The (001) surface of La5Ru2Sn (I4/mcm, no. 140) (terminated by Sn over 2 La) was studied in r²SCAN, where its workfunction equals 4.8 eV.